formula	symmetry	functional	heat of formation [eV/atom]
barium aluminum tantalate	No. 166	r2SCAN	-3.3